MACE-MPA-0 (machine-learned potential) gives guanajuatite (bismuth(III) selenide) (-0.75% (001) biaxial strain) a strain-induced change in total energy of 0.497 meV/atom and a mean in-plane stress σ_∥ (positive = tensile) of -0.351 GPa. r2SCAN+D3(BJ) predicts that ordered InTe0.5Se0.5 (No. 8) (uniaxially strained by +1% along [010]) has a strain-induced change in total energy of 0.407 meV/atom and a uniaxial normal stress (compression negative) of 0.437 GPa. DFT (r2SCAN) gives 2H-cuprous aluminate (No. 194) (uniaxially strained by -1.5% along [1-100]) a strain-induced change in total energy of 2.242 meV/atom and a uniaxial normal stress (compression negative) of -4.572 GPa. hybrid DFT (HSE06) predicts that In3Ga2P2Sb3 (R3m) (-0.5% uniaxial strain along [0001]) has a strain-induced change in total energy of 0.226 meV/atom and a uniaxial normal stress (compression negative) of -0.501 GPa. r2SCAN+D3(BJ) gives BSe (R-3m) (-2% biaxial strain in the (0001) plane) a strain-induced change in total energy of 12.38 meV/atom and a mean in-plane stress σ_∥ (positive = tensile) of -6.333 GPa. rigid-ion Morse (force field) gives BaCu2O2 (I41/amd) (+1% biaxial strain in the (001) plane) (remark: doubtful: it relaxed to a cell whose proportions differ from the given one's by over 8%) a strain-induced change in total energy of 0.759 meV/atom and a mean in-plane stress σ_∥ (positive = tensile) of 0.736 GPa. PET-MAD-S 1.6+D3(BJ) (machine-learned potential) gives ZnMoN2 (No. 194) (+0.75% (10-10) biaxial strain) a strain-induced change in total energy of 1.888 meV/atom and a mean in-plane stress σ_∥ (positive = tensile) of 4.199 GPa. HSEsol gives CrV3P4 (No. 6) (-2% (001) biaxial strain) a strain-induced change in total energy of 11.09 meV/atom and a mean in-plane stress σ_∥ (positive = tensile) of -7.512 GPa. DFT-PBEsol gives SrH2PbO2BrCl (No. 8) (uniaxially strained by +3% along [100]) a strain-induced change in total energy of 1.602 meV/atom and a uniaxial normal stress (compression negative) of 0.917 GPa. PET-OMat-S+D3(BJ) (machine-learned potential) gives Cd3ZnSTe3 (No. 160) (-3% (11-20) biaxial strain) a strain-induced change in total energy of 12.37 meV/atom and a mean in-plane stress σ_∥ (positive = tensile) of -2.166 GPa. MACE-MPA-0 (machine-learned potential) gives Gd3GaO (No. 221) (uniaxially strained by -3.6% along [001]) (remark: not the ground state) a strain-induced change in total energy of 12.29 meV/atom and a uniaxial normal stress (compression negative) of -5.092 GPa. PET-OMat-S (machine-learned potential) gives HgIn4Sb4Se (No. 160) (uniaxially strained by +1.6% along [11-20]) a strain-induced change in total energy of 1.202 meV/atom and a uniaxial normal stress (compression negative) of 0.684 GPa. DFT-PBEsol predicts that delafossite silver indium oxide (+3.6% [11-20]/[0001] shear strain) has a strain-induced change in total energy of 0.663 meV/atom and a shearing stress (τ) of 0.418 GPa. DFT (r2SCAN) gives BC8 silicon (+1.8% [001]/[110] shear strain) a strain-induced change in total energy of 1.331 meV/atom and a shearing stress (τ) of 1.323 GPa. r2SCAN-L gives SnSi3 (Cm) (-1.5% biaxial strain in the (001) plane) a strain-induced change in total energy of 4.892 meV/atom and a mean in-plane stress σ_∥ (positive = tensile) of -2.456 GPa. PET-MAD-S 1.6 (machine-learned potential) predicts that ordered Zr0.5Ti0.5Ir3 (No. 225) (uniaxially strained by -1.6% along [001]) has a strain-induced change in total energy of 3.740 meV/atom and a uniaxial normal stress (compression negative) of -4.923 GPa. AM05 gives tantalum arsenide (TaAs) (No. 109) (uniaxially strained by +1% along [001]) a strain-induced change in total energy of 1.015 meV/atom and a uniaxial normal stress (compression negative) of 1.784 GPa. PET-OMAD-S (machine-learned potential) gives Pd3Zn (No. 221) (+1.5% (001) biaxial strain) a strain-induced change in total energy of 0.731 meV/atom and a mean in-plane stress σ_∥ (positive = tensile) of 0.531 GPa. DFT (r2SCAN) predicts that CuAgGeS2Te (Cm) (+3% biaxial strain in the (010) plane, other dimensions held) (remark: doubtful: two programs disagree under PBEsol) has a strain-induced change in total energy of 16.97 meV/atom. SCAN gives CaIrO3-type magnesium metagermanate (+1% (010) biaxial strain) a strain-induced change in total energy of 2.392 meV/atom and a mean in-plane stress σ_∥ (positive = tensile) of 4.749 GPa. DFT (r2SCAN) gives high tridymite (silicon dioxide) (+0.75% [11-20]/[0001] shear strain) a strain-induced change in total energy of 0.189 meV/atom and a shearing stress (τ) of 0.370 GPa. GFN1-xTB (tight binding) predicts that TiVN2 (No. 166) (-2.25% (0001) biaxial strain) has a strain-induced change in total energy of 10.70 meV/atom and a mean in-plane stress σ_∥ (positive = tensile) of -9.997 GPa. MACE-MPA-0 (machine-learned potential) predicts that FeCo6Ga3 (P21/m) (+1.5% uniaxial strain along [100]) has a strain-induced change in total energy of 1.677 meV/atom and a uniaxial normal stress (compression negative) of 2.999 GPa. MEAM (force field) gives B20 PtAl (No. 198) (uniaxially strained by +2.4% along [111]) a strain-induced change in total energy of 3.574 meV/atom and a uniaxial normal stress (compression negative) of 3.062 GPa.